Calculated properties

Within DFT (r2SCAN), IrS2 [Pnma] is found to have a mean longitudinal polar phonon of 37 meV.

Within r2SCAN+rVV10 and r2SCAN, tetragonal RbInTe2 [No. 140] is found to have a mean longitudinal polar phonon of 18 meV.

trigonal Sr3HfTi2O9 [No. 164] was studied in DFT (r2SCAN), where its mean longitudinal polar phonon equals 79 meV.

orthorhombic Zn5Te4S [No. 44] was studied in r2SCAN+rVV10 and r2SCAN, where its mean longitudinal polar phonon equals 29 meV.

Within DFT (r2SCAN), MgHfN2 [I41/amd] is found to have a mean longitudinal polar phonon of 81 meV.

GaO [Immm] was studied in DFT (r2SCAN), where its mean longitudinal polar phonon equals 64 meV.

Within DFT (r2SCAN), orthorhombic Sr2Sn [No. 62] is found to have a mean longitudinal polar phonon of 15 meV.

monoclinic Cu2Al2SeS3 [No. 5] was studied in DFT (r2SCAN), where its mean longitudinal polar phonon equals 50 meV.

Within DFT (r2SCAN), tetragonal BeAl2SiN4 [No. 121] is found to have a mean longitudinal polar phonon of 115 meV.